DFT results

rhombohedral WSTe [R3m] by DFT-LDA -> cell volume V (hexagonal axes) 182.2 Å³, number of atoms in the cell 9